DFT results

| crystal | symmetry | case | method | remark | Seebeck coefficient S at T = 300 K and doping concentration 1e+18 cm⁻³ [uV/K] | Seebeck coefficient S at T = 300 K and doping concentration 1e+19 cm⁻³ [uV/K] | Seebeck coefficient S at T = 300 K and doping concentration 1e+20 cm⁻³ [uV/K] | Seebeck coefficient S at T = 300 K and doping concentration 1e+21 cm⁻³ [uV/K] |
|---|---|---|---|---|---|---|---|---|
| BaCaSn | Pnma, orthorhombic | hole carriers | r2SCAN+SOC | The undoped crystal's own electrons and holes change the coefficient by 10 μV/K or more up to 10¹⁹ per cm³ at 600 K and up to 10²⁰ at 900 K, and the second set's often at heavier doping and lower temperature too. Those values, of which some even have their sign reversed, hang on the gap, and on giving electrons and holes the same relaxation time. r2SCAN usually makes a gap too narrow. HSE06 gives these bands a gap of 0.57 eV | 562 | 364 | 172 | 42 |
| Sr₅Ta₄O₁₅ | P-3m1, trigonal | hole carriers | r2SCAN+SOC | - | 577 | 380 | 190 | 65 |